Calculated properties

compound; space group; expt.; theory; result
Hg3UTe2Cl6; P21/c; Hg3UTe2Cl6 (monoclinic): density 5.929 g/cm³ (153 K, X-ray density); r²SCAN+rVV10; "energy above the convex hull 0.0 meV atom⁻¹; cohesive energy per atom 3.02 eV per atom; density ρ 5.94 g cm⁻³; formation energy E_f calculated with spin–orbit coupling (SOC) -1.259 eV per atom"
Cs2RbMnO4; Imm2; -; r²SCAN+U; "energy above the convex hull 38 meV atom⁻¹; density ρ 4.29 g cm⁻³"
GeLi3S8Sc3; No. 166; -; r2SCAN; "energy above the convex hull 56 meV atom⁻¹; cohesive energy per atom 4.60 eV per atom; density ρ 2.85 g cm⁻³"
Bi2Ca2Ra2S; No. 139; -; r²SCAN+rVV10; "energy above the convex hull 0.0 meV atom⁻¹; cohesive energy per atom 3.79 eV per atom; density ρ 6.22 g cm⁻³; formation energy E_f calculated with spin–orbit coupling (SOC) -1.494 eV per atom"
Mn2O6SnTl; No. 1; -; r²SCAN+U; "energy above the convex hull 95 meV atom⁻¹; density ρ 7.26 g cm⁻³; formation energy E_f calculated with spin–orbit coupling (SOC) -1.675 eV per atom"
Cs2NaNpF6; Fm-3m; -; r²SCAN+U; "energy above the convex hull 6 meV atom⁻¹; density ρ 5.41 g cm⁻³"
O8P2Ta; No. 62; -; r2SCAN; "energy above the convex hull 106 meV atom⁻¹; cohesive energy per atom 5.76 eV per atom; density ρ 4.09 g cm⁻³; formation energy E_f calculated with spin–orbit coupling (SOC) -2.356 eV per atom"
FLuO3Te; No. 11; -; r2SCAN; "energy above the convex hull 18 meV atom⁻¹; cohesive energy per atom 5.29 eV per atom; density ρ 6.08 g cm⁻³; formation energy E_f calculated with spin–orbit coupling (SOC) -2.616 eV per atom"